First-principles data

According to r2SCAN, YBi2O4At (P4/mmm) has an effective mass of electrons of 0.18 m0.
According to r2SCAN, CuRh2Se4 (C2/m) has a DOS at the Fermi level of 0.50 per eV per atom.
At the PBEsol level, GdInO3 (R-3c) shows an effective mass of electrons of 0.39 m0.
At the r2SCAN level, Cd3ZnF8 (Pm-3m) shows a formation enthalpy of -2.47 eV/atom.
According to r2SCAN + spin-orbit coupling, Ag2GeSiTe4 (Fmm2) (remark: The undoped crystal's own electrons and holes change the coefficient by 10 μV/K or more up to 10¹⁸ per cm³ at 300 K, up to 10¹⁹ at 600 K and up to 10²⁰ at 900 K, and the second set's often at heavier doping and lower temperature too. Those values, of which some even have their sign reversed, hang on the gap, and on giving electrons and holes the same relaxation time. r2SCAN usually makes a gap too narrow. HSE06 gives these bands a gap of 0.41 eV) has a relaxation-time-normalized electrical conductivity of the undoped crystal at 300 K of 0.14 ×10¹⁸ per Ω m s, a relaxation-time-normalized electrical conductivity of the undoped crystal at 600 K of 1.0 ×10¹⁸ per Ω m s and a relaxation-time-normalized electrical conductivity of the undoped crystal at 900 K of 2.7 ×10¹⁸ per Ω m s.
At the r2SCAN+U level, ZnMo2O4 (Fd-3m) shows an average on-site force constant of Zn of 151 N/m, an average on-site force constant of Mo of 360 N/m and an average on-site force constant of O of 211 N/m.
At the r2SCAN level, HfV2WO10 (P4) (remark: doubtful) shows an orientationally averaged effective hole mass (harmonic average) of 0.590 m0.
At the r2SCAN level, Hg2VO3(AsO4) (Cm) shows an effective mass of electrons of 0.95 m0.